Calculated properties

Ba2Y3Si2O8F5 (space group Pba2)
functional: r2SCAN
nearest neighbours (Si–O): 1.62 Å
nearest neighbours (Y–F): 2.21 Å
nearest neighbours (Y–O): 2.22 Å
nearest neighbours (Ba–F): 2.57 Å

beta-cadmium uranate, negative charge carriers (e⁻)
functional: HSE06 + spin-orbit coupling
highest power factor over relaxation time (300 K): 25 ×10¹⁰ W/(m K² s)
highest power factor over relaxation time (600 K): 26 ×10¹⁰ W/(m K² s)
highest power factor over relaxation time (900 K): 22 ×10¹⁰ W/(m K² s)

TaON (tantalum oxynitride) (space group C2/m, monoclinic)
functional: r2SCAN
formation energy: -2.14 eV/atom

Zn$_3$(PO$_4$)$_2$·H$_2$O (space group P2$_1$/c, monoclinic)
functional: r2SCAN shifted to the HSE06 gap
onset of direct absorption at 1 per μm: 6.63 eV
computed onset above band gap: 1.07 eV
onset of direct absorption at 10 per μm: 7.35 eV
direct absorption at 589 nm: 0.00 per μm
efficiency of an ideal solar cell 0.5 μm thick by direct absorption: 0.0 %

CoHfRhZr (space group F-43m, cubic)
functional: r2SCAN
plasma frequency: 4.25 eV
rms Fermi velocity: 4.21 ×10⁵ m/s
resistivity times mean free path: 12.3 ×10⁻¹⁶ Ω m²
spin polarisation of current: 45 %

tetragonal SiS2 (space group I-42d), at 600 K
functional: r2SCAN
median free path (heat carriers): 20 nm
median speed (heat carriers): 2.9 km/s
median lifetime (heat carriers): 6.7 ps

BaLaAu2 (space group P4/mmm)
functional: r2SCAN
absorption of a small sphere in water (400 to 700 nm): 33 μm²/μm³
absorption of a small sphere in water (700 to 1350 nm): 8.6 μm²/μm³

AcLi$_2$PuSe$_4$ (space group P2/m, monoclinic)
functional: r2SCAN+rVV10
effective density of valence states at 300 K: 3.9e+20 per cm³
distance to the next valence band of its spin: 0.00 eV
distance to the valence top of the other spin: 0.03 eV

RbLu(SeO4)2 (space group P-3)
functional: r2SCAN
electrons per atom (filled shells, Se 4p): 1.4
band centre from the valence band top (filled shells, Se 4p): -5.16 eV
electrons per atom (filled shells, O 2p): 4.9
band centre from the valence band top (filled shells, O 2p): -1.94 eV

V5Mo4Al (space group P4/mmm)
functional: r2SCAN+rVV10
elongation of the equilibrium shape: 1
flatness of the equilibrium shape: 1.22
mean surface energy of the equilibrium shape: 2.903 J/m²
formation energy of a 5 nm particle: 0.176 eV per atom
sphericity of the equilibrium shape: 0.94

AlO$_{22}$Sr$_2$V$_{11}$ (space group Amm2, orthorhombic)
functional: r2SCAN+U
hole mass (along c): 7.7 m_e
hole mass (along b): 9.8 m_e

BaSbSn$_2$Sr (space group Imm2, orthorhombic)
functional: r2SCAN+rVV10
nearest neighbours (Sn–Sb): 2.81 Å
nearest neighbours (Sn–Sn): 2.87 Å
nearest neighbours (Sr–Sb): 3.34 Å
nearest neighbours (Ba–Sb): 3.64 Å

YAl$_2$ (yttrium dialuminide) (space group P6/mmm, hexagonal), -2% biaxial strain in the (0001) plane
functional: MACE-MPA-0 (machine-learned potential)
energy relative to the unstrained cell: 8.963 meV/atom
mean in-plane stress, positive in tension: -3.512 GPa

SrAgO2 (space group P4/mmm)
functional: LDA
lowest optical phonon at the zone centre (negative if imaginary): 97.69 cm⁻¹

BrI$_2$V (space group Amm2, orthorhombic)
functional: HSE06
computed band gap: 1.75 eV

Mo$_2$O$_{12}$P$_3$Sr (space group P-1, triclinic)
functional: HSE06
electronic permittivity: 3.15
refractive index: 1.77
birefringence: 0.080
reflectance below the gap: 0.078
electronic polarisability: 24.6 Å³ per formula unit